1. V5WC3 (P3m1): GGA-PBEsol calculated band-gap energy 0.0 eV
2. SrPt2Au4 (I4/mmm): r²SCAN principal component of the electric field gradient at the strontium site 1.96 ×10²¹ V/m², asymmetry parameter of the electric field gradient at Sr 0.00, Sr NQCC (absolute value) 14.4 MHz, highest ν_NQR(Sr) 2.40 MHz
3. Cu2VO5 (Pnnm): r²SCAN and HSE06 (remark: has imaginary modes) optical dielectric constant 5.99, refractive index 2.45, optical birefringence 0.572, electronic zero-frequency reflectivity R(0) 0.176, electronic polarizability αe 15.5 Å³ per formula unit, highest longitudinal-optic (LO) polar mode frequency 922 1/cm
4. Ce2Ni2Sn (Immm): r²SCAN formation energy -0.5 eV/atom
5. Cr16Si2Al9 (Fmm2), pair in the far arrangement: HSE (remark: doubtful: it includes the strain energy of another functional's geometry) binding energy Eb of the defect pair (negative for attraction) 0.104 eV
6. NaLiTlPO4 (I-4): DSH calculated min. direct gap 6.109 eV
7. PrNi9In2 (P4/mbm): r²SCAN mean Bader atomic volume of praseodymium 18.5 Å3, mean Bader atomic volume of nickel 12.6 Å3, mean Bader atomic volume of indium 16.3 Å3
8. YCu3AgZn2 (Fmm2): PET-OMat-S (machine-learned potential) shear modulus (VRH average) 28.63 GPa, Young's modulus (Voigt–Reuss–Hill average) 78.16 GPa, highest Γ-point phonon frequency of the simulation cell 246.7 1/cm, alloy formation enthalpy from the I4/mmm parent compounds YCu4Zn2 and YAg4Zn2 21.40 meV per atom, νH 0.365, polycrystalline longitudinal elastic wave velocity vl 4.159 km s⁻¹
9. B5O3N3 (Pmmn), (010) surface: r²SCAN surface IP 6.4 eV
10. BaAgSF (P4/nmm), oxygen replacing fluorine (O_{F}): r²SCAN with HSE06 band edges (remark: further charges may be stable) charge-state transition level (0/-) referenced to the VBM 0.27 eV, charge-state transition level (0/-) under the CBM 2.25 eV
11. Li4Sr3Ge2N6 (C2/m), 300 K: r²SCAN frequency at 50% cumulative lattice thermal conductivity for 100 nm grains 80 1/cm, frequency at 90% cumulative lattice thermal conductivity for 100 nm grains 330 1/cm
12. Ti8FeGa2 (Immm): r²SCAN shortest Ti–Fe distance 2.33 Å, shortest Ti–Ga distance 2.76 Å, shortest Ti–Ti distance 2.79 Å
13. K3SbBr6 (P21/c): r²SCAN+rVV10 calculated direct band gap with SOC 3.18 eV
14. MoRe4N3 (P-6m2): r²SCAN density ρ 16.54 g cm⁻³, energy relative to the most stable decomposition products 94 meV per atom, cohesive energy of the solid 6.41 eV/atom, DOS at the Fermi level 0.51 per eV per atom
15. Cr2AlC MAX phase (P63/mmc): r²SCAN, Reuss's bound at 300 K bulk modulus (Reuss bound) at 300 K calculated with r²SCAN 152.7 GPa; vs measured: bulk modulus 166 GPa (anvil cell compression)
16. K4AgMg3F12 (Im-3m): r²SCAN net magnetization 0.1 μB/atom
17. CoGa2S4 (I-42m): r²SCAN shifted to the HSE06 gap photon energy hν at the 1 per micron onset of direct absorption 3.26 eV, calculated absorption onset energy minus bandgap 0.17 eV, photon energy hν at the 10 per micron onset of direct absorption 3.38 eV, direct contribution to the absorption coefficient at 589 nm 0.00 per μm, limiting efficiency of a 0.5-micrometre-thick solar cell based on the direct absorption spectrum 2.4 %
18. Ba2GaAl2 (C2/m): r²SCAN principal component of the electric field gradient at the gallium site 4.92 ×10²¹ V/m², asymmetry parameter of the electric field gradient at Ga 0.61, Ga NQCC (absolute value) 20.4 MHz, highest ν_NQR(Ga) 10.8 MHz
19. orpiment (As2S3): r²SCAN0 Debye temperature 175 K; vs measured: As2S3 (amorphous): Debye temperature 165 K (low-temperature limit)
20. AgAl6 (P-1): r²SCAN formation energy 0.0 eV/atom
21. glassy ZrO2–HfO2–La2O3–TiO2 (31.6 mol% ZrO2, 30.5 mol% HfO2, 13 mol% La2O3, 24.9 mol% TiO2): r²SCAN+rVV10 (remark: a learned potential made the glass) phonon heat capacity Cv(500 K) in the harmonic approximation 0.442 kJ/(kg K), phonon heat capacity Cv(600 K) in the harmonic approximation 0.456 kJ/(kg K)
22. MoFe2Pt3 (P4/mmm), -0.8% biaxial strain in the (001) plane: GGA-PBEsol unit-cell parameter a 2.680 Å, length of lattice vector c 11.53 Å, density ρ 15.90 g cm⁻³, mean NN distance 2.665 Å, shortest center-to-vertex distance in the Fe coordination polyhedron 2.651 Å, longest Fe bond length in the first coordination shell 2.686 Å
23. Nb4VRu5 (P4/mmm): r²SCAN Nb 4d orbital occupancy per atom 4.1, EF-referenced center of mass of the occupied Nb 4d partial DOS -3.00 eV, V 3d orbital occupancy per atom 3.7, EF-referenced center of mass of the occupied V 3d partial DOS -2.91 eV, Ru 4d orbital occupancy per atom 7.3, EF-referenced center of mass of the occupied Ru 4d partial DOS -3.14 eV
24. Li2ZnCoF6 (R3): r²SCAN+U hole effective mass in the ab plane 25 m_e, c-axis hole mass mh,c 22 m_e